Simulation summary

tetragonal SrScSn (P4/nmm) by r²SCAN -> colour CIELAB (L*) 72, colour CIELAB (a*) -1, colour CIELAB (b*) 3, colour CIELAB (C*) 3
tetragonal Ba₂PdO₂F₂ (I4/mmm) by r²SCAN -> nearest neighbours (Pd–O) 2.08 Å, nearest neighbours (Ba–F) 2.63 Å
Sc2MoC3 (C2/m) by r²SCAN -> volume 11.5 Å³/atom
monoclinic Na₂Sr₅Cl₁₂ (C2/m) by r²SCAN+rVV10 -> field gradient Vzz (Na) -0.36 ×10²¹ V/m², field gradient's asymmetry (Na) 0.10, quadrupole coupling size (Na) 0.909 MHz, highest NQR line (Na) 0.455 MHz